Computed values

r2SCAN predicts that β-NaFeO2-type CdGeN<sub>2</sub> has a cell volume V (16 atoms) of 209.9 Å³ and a volume per atom of 13.12 Å³.
r2SCAN+rVV10 predicts that tetragonal BaPd<sub>2</sub>As<sub>2</sub> (P4/mmm, #123) has a cell volume V (5 atoms) of 108.9 Å³.
vdW-DF2 gives cubic Ag<sub>4</sub>I<sub>3</sub>Br (Pm-3m, #221) a cell volume V (8 atoms) of 253.9 Å³.
PET-OMat-S (machine-learned potential) gives MoC (P21/m) a cell volume V of 45.18 Å³ and a number of atoms in the cell of 4.
PBEsol gives thortveitite (Sc<sub>2</sub>Si<sub>2</sub>O<sub>7</sub>) (C2/m, #12) a cell volume V of 253.7 Å³ and a number of formula units Z of 2.
r2SCAN gives hexagonal CaW<sub>3</sub>N<sub>6</sub> (P6<sub>3</sub>/mcm, #193) a cell volume V (Z = 2) of 266.2 Å³ and a volume per atom of 13.31 Å³.
PBE gives Ce2Ir6Ge (R-3m) a cell volume V (hexagonal axes, Z = 6) of 972.0 Å³ and a volume per atom of 18.00 Å³.
r2SCAN+rVV10 predicts that triclinic C<sub>22</sub>H<sub>36</sub>N<sub>6</sub>NiO<sub>2</sub>S<sub>4</sub> (P-1, #2) has a cell volume V of 658.2 Å³ and a number of atoms in the cell of 71.
MACE-MPA-0 (machine-learned potential) gives BaSrZr2O6 (P4/mmm) a cell volume V of 151.0 Å³, a number of atoms in the cell of 10 and a volume per atom of 15.10 Å³.
HSE06 predicts that orthorhombic Ag<sub>2</sub>SiSe<sub>3</sub> (Cmc2<sub>1</sub>, #36) has a cell volume V of 601.7 Å³, a number of formula units Z of 4 and a volume per atom of 25.07 Å³.
HSE06 gives monoclinic LaPtNbO<sub>6</sub> (P2<sub>1</sub>/c, #14) a cell volume V of 459.0 Å³ and a number of atoms in the cell of 36.
r2SCAN gives monoclinic Pd<sub>8</sub>SnSb<sub>2</sub> (Cm, #8) a cell volume V of 370.7 Å³ and a number of atoms in the cell of 22.
HSE06 predicts that InAl5N6 (R3) has a cell volume V (hexagonal axes, Z = 3) of 400.1 Å³ and a volume per atom of 11.11 Å³.
HSE06 gives rhombohedral NaGa<sub>3</sub>(SeO<sub>4</sub>)<sub>2</sub>F<sub>6</sub> (R-3m, #166) a cell volume V (hexagonal axes, 60 atoms) of 841.8 Å³ and a volume per atom of 14.03 Å³.
r2SCAN predicts that monoclinic PO<sub>2</sub>Cl<sub>3</sub> (P2<sub>1</sub>, #4) has a cell volume V (12 atoms) of 314.6 Å³ and a volume per atom of 26.22 Å³.
HSE06 gives orthorhombic RbO (Immm, #71) a cell volume V of 181.0 Å³ and a number of atoms in the cell of 8.
r2SCAN predicts that Sr₂MnWO₆ (P2₁/c) (remark: not the ground state) has a cell volume V (Z = 2) of 257.4 Å³.
r2SCAN predicts that Zr9In4C6 (R-3m) has a cell volume V (hexagonal axes) of 966.1 Å³ and a number of atoms in the cell of 57.
PET-OMat-S (machine-learned potential) gives Y5CoLi4 (P4/mmm) a cell volume V (10 atoms) of 240.6 Å³.
r2SCAN+U gives orthorhombic CaMnSiO<sub>4</sub> (Pnma, #62) a cell volume V of 358.1 Å³ and a number of atoms in the cell of 28.
r2SCAN predicts that orthorhombic Ag<sub>2</sub>NaLiZn<sub>2</sub>Se<sub>4</sub> (C222, #21) has a cell volume V of 584.3 Å³ and a number of atoms in the cell of 20.
r2SCAN predicts that Ba2Cu3MgF14 (P-1) has a cell volume V of 505.6 Å³ and a number of atoms in the cell of 40.
r2SCAN+U gives triclinic BaCoNb<sub>2</sub>O<sub>8</sub> (P-1, #2) a cell volume V of 175.8 Å³, a number of formula units Z of 1 and a volume per atom of 14.65 Å³.
r2SCAN predicts that tetragonal Zr<sub>2</sub>O<sub>3</sub> (P-4m2, #115) has a cell volume V (Z = 1) of 56.35 Å³.